Calculated properties

## LaFe5As3 [Cmcm]
r2SCAN + SOC results
magneto-crystalline anisotropy energy density K_MCA: 0.34 MJ/m³
magnetocrystalline anisotropy energy: 0.061 meV per magnetic atom
anisotropy field: 0.79 T
magnetic hardness parameter: 0.61
theoretical (BH)_max: 231 kJ/m³
magnetic polarization J (spin only): 1.08 T

## C12H15ClFN [P21]
r2SCAN+rVV10 results
a-axis electron effective mass: 2.1 mₑ
effective electron mass in the b direction: 3.1 mₑ
effective electron mass along c*: 24 mₑ

## RhBa4O6 [R-3c], (10-11) surface plane, top layer Ba, then 2 O, from the bulk band edges
HSE06 results
CBM depth below vacuum: 2.59 eV

## UZnSr2O6 [P21/c]
r²SCAN results
K/G: 2.78
v_l: 5.22 km s⁻¹
transverse sound velocity: 2.57 km s⁻¹
average sound velocity: 2.89 km s⁻¹
characteristic Debye temperature Θ: 358 K
minimum phonon thermal conductivity: 1.0 W/(m·K)

## alpha-AgI3O8, O self-interstitial
r2SCAN with HSE06 band edges results
unpaired electron count at charge +1: 1
unpaired electron count at charge 0: 0.00
unpaired electron count at charge -1: 1
unpaired electron count at charge -2: 0.00

## tin ditelluride [R-3m]
rev-vdW-DF2 results
remark: doubtful: it relaxed to a cell whose proportions differ from the given one's by over 8%
mean atomic volume: 31.4 Å^3/atom

## ordered RbSe0.5S1.5 [C2/c]
r2SCAN+rVV10 results
shortest S–S distance: 2.07 Å
first-neighbor distance r(Se–S): 2.20 Å
first-neighbor distance r(Rb–S): 3.28 Å

## Hf3TiN2 [Amm2]
r²SCAN results
remark: elastically unstable
density: 11.6 g cm⁻³

## MgGe2O5 [P-1], Mg-site Li, under the most favorable growth conditions for the defect
r2SCAN with HSE06 band edges results
remark: further charges may be stable
formation energy at the VBM for charge state 0: 1.51 eV
formation energy at the VBM for charge state -1: 2.94 eV

## Zn2Sr2As3 [C2/m], (001) surface plane, top layer Sr, then As
r²SCAN results
WF: 3.32 eV

## AuEr2 [Pnma]
r²SCAN results
interband imaginary permittivity ε″ at 3 eV: 9.1
interband imaginary permittivity ε″ at 5 eV: 5.8

## film of Pm-3m LuMg(110) on Pnma NiSi(111), lattice match 4
r2SCAN+rVV10 results
shortest distance across the interface: 2.50 Å

## PtNa2S2 [Cmc21]
r2SCAN shifted to the HSE06 gap results
refractive index for 589 nm light polarised parallel to the a-axis: 2.93
refractive index n along [010] at λ = 589 nm: 2.28
refractive index along the c axis at 589 nm: 2.43

## Cs2SiH6 [Fm-3m]
HSE06 results
formation enthalpy: -0.23 eV per atom

## AgV2P3O12 [R-3c]
r2SCAN+U results
n(O 2p) per atom summed over filled states: 5.0
barycentre of the filled part of the O 2p band referenced to the valence band edge E_v: -3.97 eV

## film of Pm-3m LaPd3(110) on F-43m CdSe(110)
r2SCAN+rVV10 results
shortest distance across the interface: 2.43 Å
interface dipole potential: -0.66 eV

## Al2CuAgTe4 [I-42m]
N12 results
hole effective mass m_h* harmonically averaged over directions: 0.230 mₑ

## Ca3ZnON2 [P4/mmm], holes
r2SCAN + SOC results
remark: The undoped crystal's own electrons and holes change the coefficient by 10 μV/K or more up to 10¹⁹ per cm³ at 900 K, and the second set's often at heavier doping and lower temperature too. Those values hang on the gap, and on giving electrons and holes the same relaxation time. r2SCAN usually makes a gap too narrow. HSE06 gives these bands a gap of 1.47 eV
300 K Seebeck coefficient when doped to 1e+18 carriers per cubic centimeter: 556 μV/K
300 K Seebeck coefficient when doped to 1e+19 carriers per cubic centimeter: 361 μV/K
300 K Seebeck coefficient when doped to 1e+20 carriers per cubic centimeter: 183 μV/K
300 K Seebeck coefficient when doped to 1e+21 carriers per cubic centimeter: 48 μV/K

## Ca2Ga5Sn [Cmcm]
r²SCAN results
interband imaginary permittivity ε″ at 3 eV: 18
interband imaginary permittivity ε″ at 5 eV: 5.7

## AlFe2Mn [Fm-3m]
PET-OMat-S (machine-learned potential) results
remark: not the ground state
frequency of the lowest Γ-point optical mode (negative values denote imaginary frequencies): 235.1 1/cm

## V3ScSr4O12 [Im-3m]
r²SCAN results
remark: the magnetic order is undecided
maximum atomic magnetic moment μ_max: 0.58 μB
net magnetization: 0.00 T
spin polarization ratio at the Fermi energy (absolute value): 0.00 %
E(lowest non-FM order) − E(FM): -3 meV per magnetic atom

## Sc2TiAl [Pbcm]
r²SCAN results
formation enthalpy: -0.27 eV per atom

## film of C2/m MgMoO4(110) on P-4m2 AlGaAs2(100) [zincblende (110)]
r2SCAN+rVV10 results
ideal work of separation: 0.618 J m⁻²
shortest distance across the interface: 1.81 Å
interface dipole potential: -1.64 eV

## ZnBeMgSe3 [P3m1]
MACE-MPA-0+D3(BJ) (machine-learned potential) results
mean atomic volume: 21.8 Å^3/atom

## Al5Co4Ta [P4/mmm]
r²SCAN results
magnetic moment: 0.00 μB per atom

## PtWTa6 [I4/mmm]
PBEsol results
frequency of the lowest Γ-point optical mode (negative values denote imaginary frequencies): 104.5 1/cm

## Pt2Ge3 [Pnma]
r2SCAN + SOC results
remark: The undoped crystal's own electrons and holes change the coefficient by 10 μV/K or more up to 10²¹ per cm³ at 300 K, up to 10²¹ at 600 K and up to 10²¹ at 900 K, and the second set's often at heavier doping and lower temperature too. Those values, of which some even have their sign reversed, hang on the overlap, and on giving electrons and holes the same relaxation time
undoped Seebeck coefficient α at room temperature (scattering rate ∝ DOS): -11 μV/K
undoped Seebeck coefficient α at 600 K (scattering rate ∝ DOS): -15 μV/K
undoped Seebeck coefficient α at 900 K (scattering rate ∝ DOS): -18 μV/K

## Ga3Pt4ZrLa2 [P-4m2]
r²SCAN results
n(La 5d) per atom summed over filled states: 2.0
occupied La 5d band centre relative to E_F: -2.64 eV
n(La 4f) per atom summed over filled states: 0.2
occupied La 4f band centre relative to E_F: -2.17 eV
n(Zr 4d) per atom summed over filled states: 2.9
occupied Zr 4d band centre relative to E_F: -2.63 eV

## PtMgF6 [C2/m]
r2SCAN+rVV10 results
average Bader charge of Mg: 1.80 e
average Bader charge of Pt: 2.06 e
average Bader charge of F: -0.64 e

## Zn4AuCu3 [P4/mmm]
PBEsol results
remark: without LO-TO splitting
ω_max(Γ): 206 1/cm

## Ga3BP2Sb2 [Cm]
SG4 results
electronic density of states near the Fermi level (within about 0.2 eV): 0.073 states/eV per atom

## Li3GaB2O6 [P-1], conduction electrons
HSE06 + SOC results
900 K Seebeck coefficient when doped to 1e+18 carriers per cubic centimeter: -578 μV/K
900 K Seebeck coefficient when doped to 1e+19 carriers per cubic centimeter: -380 μV/K
900 K Seebeck coefficient when doped to 1e+20 carriers per cubic centimeter: -192 μV/K
900 K Seebeck coefficient when doped to 1e+21 carriers per cubic centimeter: -54 μV/K